Computed values

| formula | space group | method | remark | result |
|---|---|---|---|---|
| NpS | Pm-3m | DFT (r2SCAN) | doubtful | stiffness matrix element C11 60.59 GPa; stiffness matrix element C12 95.62 GPa; stiffness matrix element C44 -20.40 GPa |
| rhombohedral SrBaTe₂ | R-3m | optB86b-vdW | without LO-TO splitting | ω_max(Γ) 134 cm^-1 |
| hexagonal ScKO₂ | P6₃/mmc | DFT (r2SCAN) | - | ab-plane effective electron mass 0.89 m_e; me* along c 0.95 m_e |
| tetragonal ZnAuNi₂ | P4/mmm | DFT (r2SCAN) | - | theoretical energy gap 0.00 eV |
| Ca2CoRhN2 | Pmmm | DFT (r2SCAN) | - | ρλ along the worst axis 128 ×10⁻¹⁶ Ω m² |
| tetragonal ZnRh₃La₂Ge₄ | P-4m2 | r2SCAN+D3(BJ)-ATM | - | DOS within ~0.4 eV of EF 0.584 states/eV per atom |
| monoclinic AuAgS | P2₁/m | DFT (LDA) | doubtful: the gap is so narrow that the bands may be inverted | directionally averaged hole effective mass (harmonic mean) 0.104 m_e |
| tetragonal Pd₃RhZr₈ | P4/mmm | DFT (r2SCAN) | - | zirconium 4d density of states at the Fermi energy per eV per zirconium atom 0.70; rhodium 4d density of states at the Fermi energy per eV per rhodium atom 0.65; palladium 4d density of states at the Fermi energy per eV per palladium atom 0.26 |